Calculated properties

Al$_2$YSc$_3$N$_6$ (P$\bar{3}$m1) / r²SCAN / minimum optical phonon frequency ω$_{min}$ at the Γ point (imaginary modes negative) 97.50 cm^-1 / Tr(κ$_L$)/3 at room temperature 9.342 W m-1 K-1 / phonon thermal conductivity κ$_{ph}$ in the plane normal to c at room temperature 9.756 W m-1 K-1 / lattice contribution to the c-axis thermal conductivity at room temperature 8.513 W m-1 K-1 / mean phonon thermal conductivity κ$_{ph}$ at room temperature, excluding phonon-isotope scattering 9.343 W m-1 K-1